Simulation summary

Within MACE-MPA-0 (machine-learned potential), CrAuPd6 (P4/mmm) (remark: not the ground state) is found to have a formation energy of -0.07 eV/atom.
Ga₅Rh₂La (Immm) was studied in DFT-r2SCAN, where its resistivity times mean free path along worst axis equals 20.6 ×10⁻¹⁶ Ω m².
Within r2SCAN+rVV10, NbTe₂(20-1) on top of Ge₂ON₂(110) is found to have a shortest distance across of 2.11 Å and an interface dipole of -0.91 eV.
Within DFT-PBEsol, Sc2Ru4GaIn (P4/mmm) is found to have a volume of 15.3 Å³/atom.
MnOSe (Pnma) was studied in r2SCAN+rVV10, where its layer thickness between outermost nuclei equals 2.93 Å, its layer strain when freed equals -0.2 %, its layer spacing in the crystal equals 5.39 Å and its shortest contact between layers equals 3.40 Å.
N on O's site next to Zn on Ga's site in InGaZnO4 (P2/m) (an ordered alloy) was studied in PBE0 (remark: the host may rearrange around N_O–Zn_Ga(+4); N_O–Zn_Ga(+4) may not be converged; N_O(+4) may not be converged), where its binding energy (positive if they attract) (N_O(+4) + Zn_Ga(0) → N_O–Zn_Ga(+4)) equals 1.70 eV.
Rh₄Ni₅Fe (C2/m) was studied in DFT-r2SCAN, where its resistivity times mean free path along worst axis equals 11.9 ×10⁻¹⁶ Ω m² and its spin polarisation of current equals 39 %.
Within DFT-r2SCAN, Zn₂Ag₂MgSr (P-3m1) is found to have a calculated band gap of 0.00 eV.
Within DFT-r2SCAN, AlSr₂Ge (Amm2) is found to have an elastic constant (C11) of 90.3 GPa, an elastic constant (C12) of 18.4 GPa, an elastic constant (C13) of 18.5 GPa, an elastic constant (C22) of 68.6 GPa, an elastic constant (C23) of 20.6 GPa and an elastic constant (C33) of 63.9 GPa.
Au₃Mg (P6₃/mmc) was studied in r2SCAN, from the Fermi surface, where its mean plasma frequency equals 7.32 eV.
AlGaMn₆ (P4/mmm) was studied in DFT-r2SCAN, where its field gradient Vzz (Ga) equals -0.34 ×10²¹ V/m², its field gradient's asymmetry (Ga) equals 0.00, its quadrupole coupling size (Ga) equals 1.41 MHz, its highest NQR line (Ga) equals 0.707 MHz, its field gradient Vzz (Al) equals 1.01 ×10²¹ V/m² and its field gradient's asymmetry (Al) equals 0.00.
Within r2SCAN+rVV10, Sn4SbTeSe2 (P2/m) is found to have a unscreened plasma energy of free electrons of 4.20 eV, a least unscreened plasma energy over polarisations of 4.06 eV, a lowest plasmon of 15.18 eV, a plasmonic quality −ε1/ε2 at 633 nm of 0.32, a sunlight absorbed by an opaque piece of 34 % and a daylight through a 10 nm film of 11 %.
VGa₂O₄ (Imma) was studied in r2SCAN+U (remark: may be too low, without LO-TO splitting), where its highest phonon frequency equals 696 cm-1.
RhMn₂Na₂O₆ (C2/m) was studied in r2SCAN+U, where its formation energy equals -1.77 eV/atom.
Within DFT-r2SCAN, monoclinic Cu₂SiS₃ (Cc) is found to have an electrons per atom (filled shells, Cu 3d) of 9.8, a band centre from the valence band top (filled shells, Cu 3d) of -2.05 eV, an electrons per atom (filled shells, Si 3p) of 2.2, an electrons per atom (filled shells, S 3p) of 4.8 and a band centre from the valence band top (filled shells, S 3p) of -4.74 eV.
Within HSE06 + spin-orbit coupling, Cd0.5625Mg0.4375Te/Hg0.4375Cd0.5625Te on CdTe(001) is found to have an electron barrier from the first layer into the second of -0.927 eV, a hole barrier from the first layer into the second of -0.497 eV, a calculated first layer's gap of 1.94 eV and a calculated second layer's gap of 0.516 eV.
YAlC (Cmcm) was studied in DFT-r2SCAN, where its formation energy equals -0.51 eV/atom.
MgPtTeO6 (P-31c) (at 300 K) was studied in DFT-r2SCAN, where its median free path (heat carriers) equals 56 nm, its median speed (heat carriers) equals 3.0 km/s and its median lifetime (heat carriers) equals 17 ps.
CaRbH₂F (P4/mmm) (+0.8% uniaxial deformation along [100]) was studied in DFT-HSE06, where its calculated smallest direct gap equals 4.247 eV.
Ga₇InAs₈ (F-43m) was studied in DFT-r2SCAN, where its largest shear thickness coupling k2 equals 0.8 %, its largest clamped film e31f equals 0.23 C/m² and its largest harvesting figure equals 0.4 GPa.
N on O's site in PKU-5 (Al4B6O15) (site 9b at 0.15 0.12 0.86) was studied in r2SCAN with HSE06 band edges (remark: further charges may be stable), where its zero phonon line (electron capture at charge 0) equals 4.35 eV, its relaxation energy (electron capture at charge 0) equals 1.36 eV, its mean phonon energy (electron capture at charge 0) equals 118 meV, its lower bound on the Huang Rhys factor (electron capture at charge 0) equals 11.5, its classical barrier to nonradiative capture (electron capture at charge 0) equals 1.65 eV and its emission peak if radiative (electron capture at charge 0) equals 2.99 eV.
Sn₂Pd₂NbSc (Pmn2₁) was studied in DFT-r2SCAN, where its electron mass (along c) equals 0.64 m_e, its electron mass (along a) equals 0.91 m_e and its electron mass (along b) equals 1.5 m_e.
Within r2SCAN+rVV10, TaAgRb₂S₄ (Fddd) is found to have a mean Bader basin volume (Rb) of 28.7 Å³, a mean Bader basin volume (Ag) of 22.1 Å³, a mean Bader basin volume (Ta) of 14.1 Å³ and a mean Bader basin volume (S) of 34.5 Å³.
Within DFT-r2SCAN, ZrIn₂CaO₆ (R3) is found to have a calculated band gap of 3.35 eV.